Simulation summary

r2SCAN+rVV10 with HSE06 band edges gives Zn on Se's site in MgZnSe2 (I-42d) (remark: further charges may be stable) a ZPL for capture of a valence-band hole (initial charge state +1) of 1.55 eV, a lattice reorganization energy λ (h⁺ capture, initial q = +1) of 0.81 eV, an Eem (radiative h⁺ capture, initial charge +1) of 0.74 eV and a PL FWHM (300 K, hole capture, initial charge +1) of 0.49 eV.
r2SCAN with HSE06 band edges gives the point defect F_O in In2MoO6 (P42/mnm) (site 4f at 0.28 0.28 0) (remark: further charges may be stable; Its formation energy is below zero at every Fermi level, so either the crystal takes up this defect in bulk, or a competing phase that would limit it isn't listed) a ZPL for capture of a valence-band hole (initial charge state 0) of 2.16 eV, a lattice reorganization energy λ (h⁺ capture, initial q = 0) of 0.61 eV, an average vibrational quantum for hole capture by a center of charge 0 of 80 meV, a lower limit of the Huang-Rhys parameter for hole capture at q = 0 of 7.6, a classical activation barrier to radiationless hole capture at a centre of charge 0 of 0.99 eV and an Eem (radiative h⁺ capture, initial charge 0) of 1.55 eV.
r2SCAN with HSE06 band edges predicts that C on N's site in CdGaON (Pca21) (remark: further charges may be stable) has a ZPL for capture of a valence-band hole (initial charge state -1) of 1.26 eV, a lattice reorganization energy λ (h⁺ capture, initial q = -1) of 0.38 eV, an average vibrational quantum for hole capture by a center of charge -1 of 48 meV, a lower limit of the Huang-Rhys parameter for hole capture at q = -1 of 7.8, a classical activation barrier to radiationless hole capture at a centre of charge -1 of 0.51 eV and an Eem (radiative h⁺ capture, initial charge -1) of 0.88 eV.
r2SCAN+rVV10 with HSE06 band edges predicts that the point defect V_As in CuAu-ordered In0.5Al0.5As (remark: further charges may be stable) has a ZPL for capture of a valence-band hole (initial charge state -1) of 1.07 eV, a lattice reorganization energy λ (h⁺ capture, initial q = -1) of 0.63 eV, an average vibrational quantum for hole capture by a center of charge -1 of 15 meV, a lower limit of the Huang-Rhys parameter for hole capture at q = -1 of 41.4, a classical activation barrier to radiationless hole capture at a centre of charge -1 of 0.08 eV and an Eem (radiative h⁺ capture, initial charge -1) of 0.44 eV.